DFT results

When SnHgAg₂SeS₃ [Cm, no. 8] is calculated with HSE06, the hole Fermi surface complexity factor (HSE06) is 2.1, the HSE06 hole effective mass along the lightest direction is 0.29 m_e, the HSE06 hole effective mass along the heaviest direction is 4.64 m_e, the minimum same-k energy spacing between the topmost valence band and the next near the valence band maximum in HSE06 is 0.03 eV, the assured p-type complexity factor at the HSE06 level is 2.1 and the assured valence-band density of states effective mass at the HSE06 level is 1.02 m_e.